Simulation summary

La2In3N5 (space group Pmn21) | PET-MAD, harmonic, at constant volume, on a structure that the potential relaxed and DFT didn't | MLIP harmonic CV(298 K) 206 J/(mol K)
Cu2Se3 (space group P2/m) | PET-MAD, harmonic, at constant volume, on a structure that the potential relaxed and DFT didn't | MLIP harmonic CV(298 K) 119.0 J/(mol K)
Sr2FeAuS4 (space group Pmc2_1, no. 26) | PET-OMat, harmonic, at constant volume, on a structure that the potential relaxed and DFT didn't | MLIP harmonic CV(298 K) 187.2 J/(mol K)
TmWO3(PO4) (space group P21) | PET-OMat, harmonic, at constant volume, on a structure that the potential relaxed and DFT didn't | MLIP harmonic CV(298 K) 174 J/(mol K)